wurtzite AlN in P63mc, O_N-Ga_Al complex by DFT (r2SCAN) → metastable charge-state transition level (0/+) referenced to the VBM 4.09 eV, metastable acceptor ionization energy (−/0) 3.87 eV
monoclinic HfO2 in P21/c, Ba on Hf's site next to Lu on Hf's site by DFT (r2SCAN) → metastable charge-state transition level (3−/2−) referenced to the VBM 1.25 eV
monoclinic Ga2O3, v_O-Ca_Ga complex by DFT (r2SCAN) → metastable charge-state transition level (0/+) referenced to the VBM 2.54 eV, metastable acceptor ionization energy (−/0) 1.66 eV
rutile TiO2, v_Ti-v_O complex by DFT (r2SCAN) (remark: sensitive to the host's soft mode) → metastable charge-state transition level (2−/−) referenced to the VBM -0.23 eV